DFT results

crystal  space group  theory  remark  result
monoclinic Pb$_3$(IO$_3$)$_2$Cl$_4$  C2/c  DFT (r2SCAN)  -  largest phonon frequency in the Brillouin zone 793 cm⁻¹; highest long-wavelength LO phonon frequency ω$_{LO}$ 792 cm⁻¹; average phonon frequency 226 cm⁻¹; T$_D$ derived from the average phonon frequency 434 K; largest frequency gap in the phonon band structure 333 cm⁻¹; zero-point energy 42.1 meV/atom
orthorhombic As$_2$S$_5$  Fdd2  r2SCAN+rVV10  -  largest phonon frequency in the Brillouin zone 507 cm⁻¹
hexagonal Mo$_2$SeS$_3$  P-6m2  r2SCAN+rVV10  -  largest phonon frequency in the Brillouin zone 468 cm⁻¹; average phonon frequency 272 cm⁻¹; T$_D$ derived from the average phonon frequency 522 K; largest frequency gap in the phonon band structure 34 cm⁻¹; zero-point energy 50.6 meV/atom; c$_v$ at 298 K 0.349 J/g·K
monoclinic KCr$_3$O$_8$  C2/m  r2SCAN+U  -  largest phonon frequency in the Brillouin zone 1039 cm⁻¹; highest long-wavelength LO phonon frequency ω$_{LO}$ 1036 cm⁻¹
hexagonal SrSb$_2$O$_6$  P6$_3$/mcm  DFT (r2SCAN)  -  largest phonon frequency in the Brillouin zone 695 cm⁻¹; highest long-wavelength LO phonon frequency ω$_{LO}$ 695 cm⁻¹; average phonon frequency 378 cm⁻¹; T$_D$ derived from the average phonon frequency 725 K; largest frequency gap in the phonon band structure 98 cm⁻¹; zero-point energy 70.3 meV/atom
trigonal Li$_2$SrSiO$_4$  P3$_1$21  DFT (r2SCAN)  -  largest phonon frequency in the Brillouin zone 977 cm⁻¹; highest long-wavelength LO phonon frequency ω$_{LO}$ 977 cm⁻¹; average phonon frequency 433 cm⁻¹; T$_D$ derived from the average phonon frequency 831 K; largest frequency gap in the phonon band structure 211 cm⁻¹; zero-point energy 80.5 meV/atom
RbSO2F  P21/m  DFT (r2SCAN)  -  largest phonon frequency in the Brillouin zone 1232 cm⁻¹; highest long-wavelength LO phonon frequency ω$_{LO}$ 1232 cm⁻¹; average phonon frequency 326 cm⁻¹; T$_D$ derived from the average phonon frequency 625 K; largest frequency gap in the phonon band structure 497 cm⁻¹; zero-point energy 60.5 meV/atom
tetragonal Ag$_2$HgSiTe$_4$  I-42m  r2SCAN+rVV10  may be too low, without LO-TO splitting  largest phonon frequency in the Brillouin zone 358 cm⁻¹
rhombohedral CuZrNS  R-3m  DFT (r2SCAN)  -  largest phonon frequency in the Brillouin zone 676 cm⁻¹; highest long-wavelength LO phonon frequency ω$_{LO}$ 654 cm⁻¹; average phonon frequency 272 cm⁻¹; T$_D$ derived from the average phonon frequency 521 K; largest frequency gap in the phonon band structure 64 cm⁻¹; zero-point energy 50.5 meV/atom
triclinic BaY$_2$Si$_2$O$_7$F$_2$  P-1  DFT (r2SCAN)  -  largest phonon frequency in the Brillouin zone 1079 cm⁻¹; highest long-wavelength LO phonon frequency ω$_{LO}$ 1079 cm⁻¹; average phonon frequency 400 cm⁻¹; T$_D$ derived from the average phonon frequency 767 K; largest frequency gap in the phonon band structure 135 cm⁻¹; zero-point energy 74.3 meV/atom
orthorhombic SrIrIn$_2$  Cmcm  DFT (r2SCAN)  -  largest phonon frequency in the Brillouin zone 171 cm⁻¹; average phonon frequency 106 cm⁻¹; T$_D$ derived from the average phonon frequency 204 K; largest frequency gap in the phonon band structure 0 cm⁻¹; zero-point energy 19.8 meV/atom; c$_v$ at 298 K 0.191 J/g·K
Cu3Au-type MnNi$_3$  -  DFT (r2SCAN)  -  largest phonon frequency in the Brillouin zone 310 cm⁻¹; average phonon frequency 213 cm⁻¹; T$_D$ derived from the average phonon frequency 409 K; largest frequency gap in the phonon band structure 0 cm⁻¹; zero-point energy 39.6 meV/atom; c$_v$ at 298 K 0.394 J/g·K
Al2WO6  P42/mnm  DFT (r2SCAN)  -  largest phonon frequency in the Brillouin zone 905 cm⁻¹; average phonon frequency 451 cm⁻¹; T$_D$ derived from the average phonon frequency 864 K; largest frequency gap in the phonon band structure 11 cm⁻¹; zero-point energy 83.8 meV/atom; c$_v$ at 298 K 0.456 J/g·K
tetragonal TiFe$_4$Si$_3$  P4/mmm  DFT (r2SCAN)  may be too low, without LO-TO splitting  largest phonon frequency in the Brillouin zone 518 cm⁻¹
Ca2Cr2O5  Ima2  r2SCAN+U  -  largest phonon frequency in the Brillouin zone 801 cm⁻¹; average phonon frequency 344 cm⁻¹; T$_D$ derived from the average phonon frequency 660 K; largest frequency gap in the phonon band structure 47 cm⁻¹; zero-point energy 64.0 meV/atom; c$_v$ at 298 K 0.664 J/g·K
rhombohedral Ba$_3$Ir$_2$O$_9$  R-3c  DFT (r2SCAN)  -  largest phonon frequency in the Brillouin zone 755 cm⁻¹; average phonon frequency 310 cm⁻¹; T$_D$ derived from the average phonon frequency 594 K; largest frequency gap in the phonon band structure 121 cm⁻¹; zero-point energy 57.6 meV/atom; c$_v$ at 298 K 0.298 J/g·K
monoclinic Zn$_2$Cr$_2$O$_7$  C2/c  r2SCAN+U  may be too low, without LO-TO splitting  largest phonon frequency in the Brillouin zone 943 cm⁻¹
tetragonal Zr$_2$FePtSb$_2$  I-42d  DFT (r2SCAN)  -  largest phonon frequency in the Brillouin zone 290 cm⁻¹; highest long-wavelength LO phonon frequency ω$_{LO}$ 289 cm⁻¹; average phonon frequency 168 cm⁻¹; T$_D$ derived from the average phonon frequency 323 K; largest frequency gap in the phonon band structure 0 cm⁻¹; zero-point energy 31.3 meV/atom
WMoSe4  P-6m2  r2SCAN+rVV10  -  largest phonon frequency in the Brillouin zone 355 cm⁻¹; highest long-wavelength LO phonon frequency ω$_{LO}$ 355 cm⁻¹; average phonon frequency 197 cm⁻¹; T$_D$ derived from the average phonon frequency 379 K; largest frequency gap in the phonon band structure 0 cm⁻¹; zero-point energy 36.7 meV/atom
trigonal Ba$_3$Cu$_2$Zn$_2$As$_4$  P-3m1  r2SCAN+rVV10  may be too low, without LO-TO splitting  largest phonon frequency in the Brillouin zone 201 cm⁻¹
orthorhombic MgSi$_2$B$_{12}$  Pnma  DFT (r2SCAN)  -  largest phonon frequency in the Brillouin zone 1004 cm⁻¹; average phonon frequency 625 cm⁻¹; T$_D$ derived from the average phonon frequency 1198 K; largest frequency gap in the phonon band structure 21 cm⁻¹; zero-point energy 116.2 meV/atom; c$_v$ at 298 K 0.907 J/g·K
rhombohedral Hf$_3$TiN$_4$  R-3m  DFT (r2SCAN)  -  largest phonon frequency in the Brillouin zone 548 cm⁻¹; average phonon frequency 331 cm⁻¹; T$_D$ derived from the average phonon frequency 636 K; largest frequency gap in the phonon band structure 218 cm⁻¹; zero-point energy 61.6 meV/atom; c$_v$ at 298 K 0.245 J/g·K
monoclinic BaSn(OH)$_6$  P2$_1$/c  DFT (r2SCAN)  -  largest phonon frequency in the Brillouin zone 3784 cm⁻¹; average phonon frequency 900 cm⁻¹; T$_D$ derived from the average phonon frequency 1727 K; largest frequency gap in the phonon band structure 2121 cm⁻¹; zero-point energy 167.4 meV/atom; c$_v$ at 298 K 0.561 J/g·K
trigonal NiZrTeO$_6$  P-31c  r2SCAN+U  -  largest phonon frequency in the Brillouin zone 706 cm⁻¹; highest long-wavelength LO phonon frequency ω$_{LO}$ 706 cm⁻¹; average phonon frequency 378 cm⁻¹; T$_D$ derived from the average phonon frequency 724 K; largest frequency gap in the phonon band structure 33 cm⁻¹; zero-point energy 70.2 meV/atom
Sr2SnN2  Cmce  DFT (r2SCAN)  may be too low, without LO-TO splitting  largest phonon frequency in the Brillouin zone 574 cm⁻¹
cubic Ca$_3$YAs$_3$  P2$_1$3  DFT (r2SCAN)  -  largest phonon frequency in the Brillouin zone 248 cm⁻¹; highest long-wavelength LO phonon frequency ω$_{LO}$ 246 cm⁻¹; average phonon frequency 153 cm⁻¹; T$_D$ derived from the average phonon frequency 294 K; largest frequency gap in the phonon band structure 0 cm⁻¹; zero-point energy 28.5 meV/atom
YAu2Si2  I4/mmm  DFT (r2SCAN)  -  largest phonon frequency in the Brillouin zone 481 cm⁻¹; average phonon frequency 168 cm⁻¹; T$_D$ derived from the average phonon frequency 323 K; largest frequency gap in the phonon band structure 137 cm⁻¹; zero-point energy 31.3 meV/atom; c$_v$ at 298 K 0.214 J/g·K
orthorhombic CaSF  Cmce  DFT (r2SCAN)  -  largest phonon frequency in the Brillouin zone 510 cm⁻¹; average phonon frequency 226 cm⁻¹; T$_D$ derived from the average phonon frequency 434 K; largest frequency gap in the phonon band structure 77 cm⁻¹; zero-point energy 42.1 meV/atom; c$_v$ at 298 K 0.736 J/g·K
Cu2FeAlO4  P-3m1  r2SCAN+U  -  largest phonon frequency in the Brillouin zone 836 cm⁻¹; average phonon frequency 369 cm⁻¹; T$_D$ derived from the average phonon frequency 708 K; largest frequency gap in the phonon band structure 0 cm⁻¹; zero-point energy 68.7 meV/atom; c$_v$ at 298 K 0.547 J/g·K
weberite-type Ag$_2$Te$_2$O$_7$  -  DFT (r2SCAN)  has imaginary modes; may be too low, without LO-TO splitting  largest phonon frequency in the Brillouin zone 782 cm⁻¹
monoclinic Pr$_2$BC  C2/m  r2SCAN+rVV10  -  largest phonon frequency in the Brillouin zone 1170 cm⁻¹; average phonon frequency 323 cm⁻¹; T$_D$ derived from the average phonon frequency 619 K; largest frequency gap in the phonon band structure 382 cm⁻¹; zero-point energy 60.0 meV/atom; c$_v$ at 298 K 0.261 J/g·K
NdTe  Fm-3m  r2SCAN+rVV10  -  largest phonon frequency in the Brillouin zone 153 cm⁻¹; average phonon frequency 99 cm⁻¹; T$_D$ derived from the average phonon frequency 190 K; largest frequency gap in the phonon band structure 31 cm⁻¹; zero-point energy 18.4 meV/atom; c$_v$ at 298 K 0.179 J/g·K